{"compound": "hexagonal CrH", "space_group": "P6₃/mmc", "method": "DFT-HSE06", "remark": "in its own antiferromagnetic order", "magnetic moment [μB/atom]": 0.00}
{"compound": "BaCr₁₀S₁₆", "space_group": "P1̄", "method": "DFT-r2SCAN", "magnetic moment [μB/atom]": 0.00}
{"compound": "Co₅RuAl₆", "space_group": "Cmmm", "method": "DFT-r2SCAN", "magnetic moment [μB/atom]": 0.00}
{"compound": "Ta4GaB", "space_group": "P4/nbm", "method": "DFT-r2SCAN", "magnetic moment [μB/atom]": 0.00}
{"compound": "HoRh2P2", "space_group": "P-3m1", "method": "DFT-r2SCAN", "remark": "4f moments left out", "magnetic moment [μB/atom]": 0.00}
{"compound": "NaMoF₆", "space_group": "Fm3̄m", "method": "DFT (LDA)", "magnetic moment [μB/atom]": 0.12}
{"compound": "Li₃CaY₁₂O₁₂N₄", "space_group": "Im3̄m", "method": "DFT-r2SCAN", "magnetic moment [μB/atom]": 0.00}
{"compound": "Sr3FeTiO7", "space_group": "I4mm", "method": "r2SCAN+U", "magnetic moment [μB/atom]": 0.33}
{"compound": "Na₅U₂Cl₁₂", "space_group": "P1̄", "method": "r2SCAN+U", "magnetic moment [μB/atom]": 0.26}
{"compound": "C₈H₈CuN₁₄O₄", "space_group": "P2₁/c", "method": "r2SCAN+rVV10", "magnetic moment [μB/atom]": 0.00}
{"compound": "Ti₂RuO₇", "space_group": "Cm", "method": "r2SCAN+rVV10", "remark": "the magnetic order is undecided", "magnetic moment [μB/atom]": 0.14}
{"compound": "SrNb(PO₄)₂", "space_group": "C2/m", "method": "DFT-r2SCAN", "magnetic moment [μB/atom]": 0.00}
{"compound": "Ni₃CdZn₂Al₁₂", "space_group": "P4/mmm", "method": "DFT-PBEsol", "magnetic moment [μB/atom]": 0.00}
{"compound": "LiCe₂HfS₅", "space_group": "Cmc2₁", "method": "DFT-r2SCAN", "magnetic moment [μB/atom]": 0.25}
{"compound": "HfCrB₂", "space_group": "Amm2", "method": "DFT-r2SCAN", "magnetic moment [μB/atom]": 0.00}
{"compound": "CrCoPt2", "space_group": "I4/mmm", "method": "optPBE-vdW", "remark": "not the ground state", "magnetic moment [μB/atom]": 0.88}